NbPdZn (space group Cmcm) by DFT-r2SCAN => stiffness coefficient c11 211 GPa, stiffness coefficient c12 146 GPa, stiffness coefficient c13 146 GPa, stiffness coefficient c22 241 GPa, stiffness coefficient c23 84.7 GPa, stiffness coefficient c33 268 GPa